{"formula": "NbAu3", "sg": "P4/mmm", "xc": "r2SCAN+rVV10", "unit-cell volume (Z = 1) [Å³]": 68.92, "volume per atom [Å³]": 17.23}
{"formula": "Pt5B2", "sg": "C2/c", "xc": "PBEsol", "unit cell volume (Z = 4) [Å³]": 369.6, "volume per atom [Å³]": 13.20}